orthorhombic SnLu2S4(110) surface (No. 62) was studied in r2SCAN, where its adsorption energy of whole H2 in r2SCAN equals -0.19 eV.